{"compound": "GaGeTe(0001) covered by Zr3AlN(010)", "method": "r²SCAN+rVV10", "remark": "this method failed a lab check: work of separation", "interface separation energy [J m⁻²]": 1.79}
{"compound": "Bi2GeO5(110) covered by Ru(10-10)", "method": "r²SCAN+rVV10", "remark": "this method failed a lab check: work of separation", "interface separation energy [J m⁻²]": 1.76}